Within OFR2, Y$_8$C$_2$Se$_3$S [C2/m, #12] (remark: doubtful: it includes the strain energy of another functional's geometry) is found to have a ΔH$_{mix}$ relative to Y$_4$CS$_2$ (Cmmm) and Y$_4$CSe$_2$ (Cmmm) of 3.181 meV/atom.